First-principles data

Sr4AsNTe (Cmcm, #63), CB electrons | HSE06+SOC | highest power factor over relaxation time (300 K): 2.7 ×10¹⁰ W/(m K² s) | highest power factor over relaxation time (600 K): 7.4 ×10¹⁰ W/(m K² s) | highest power factor over relaxation time (900 K): 16 ×10¹⁰ W/(m K² s)
B2 rhodium aluminide (Pm-3m, #221) | PBEsol+DMFT | largest lasting moment of a d shell in the paramagnet: 0.041 μB | largest instantaneous moment of a d shell: 1.120 μB | mass enhancement of the quasiparticles: 1.071
ordered Cd0.2Zn0.8Se0.8S0.2 (Imm2, #44) | r2SCAN | r2SCAN gap without the coupling: 1.75 eV
ordered Hg0.25Cd0.75Se (P-43m, #215), vacant Cd site (Va_{Cd}), in the growth that favours it most | r²SCAN+rVV10 with HSE06 band edges (remark: further charges may be stable) | formation energy with Fermi level at valence band top (charge +4): 1.74 eV | formation energy with Fermi level at valence band top (charge +2): 1.37 eV | formation energy with Fermi level at valence band top (charge 0): 1.77 eV | formation energy with Fermi level at valence band top (charge -2): 2.85 eV
Y3Sc2In2N7 (I4/mmm, #139) | r2SCAN | volume: 13.3 Å³ per atom
SrYCuTeS2 (Cmcm) | r²SCAN+rVV10 | energy of formation: -1.74 eV per atom
CuBS2 (P2_1, #4), valence-band holes | r²SCAN+SOC (remark: The undoped crystal's own electrons and holes change the coefficient by 10 μV/K or more up to 10¹⁸ per cm³ at 900 K, and the second set's often at heavier doping and lower temperature too. Those values hang on the gap, and on giving electrons and holes the same relaxation time. r2SCAN usually makes a gap too narrow. HSE06 gives these bands a gap of 1.96 eV) | highest power factor over relaxation time (300 K): 19 ×10¹⁰ W/(m K² s) | highest power factor over relaxation time (600 K): 40 ×10¹⁰ W/(m K² s) | highest power factor over relaxation time (900 K): 55 ×10¹⁰ W/(m K² s)
SrLaIn6 (P4/mmm) | r2SCAN | electrons per atom (filled shells, In 5p): 1.9 | band centre from the Fermi level (filled shells, In 5p): -2.39 eV
CaV4O10 (Pmm2, #25) | r²SCAN+U | volume: 13.0 Å³ per atom
Sr3Zn6Ga3PbGe2 (Fmm2) | vdW-DF3-opt1 (remark: doubtful: it includes the strain energy of another functional's geometry) | energy of formation: -0.38 eV per atom
2H-LiNbS2 | HSE06+SOC | undoped conductivity over relaxation time (a, 600 K): 0.00012 ×10¹⁸ per Ω m s | undoped conductivity over relaxation time (a, 900 K): 0.0084 ×10¹⁸ per Ω m s | undoped conductivity over relaxation time (c, 600 K): 0.00014 ×10¹⁸ per Ω m s | undoped conductivity over relaxation time (c, 900 K): 0.0097 ×10¹⁸ per Ω m s
Cs4CuSb2Cl12 (C2/m) | r²SCAN+rVV10 | hole mass (along b): 0.57 m_e | hole mass (at 9° from a): 1.5 m_e | hole mass (at 9° from the normal to the ab plane): 3.9 m_e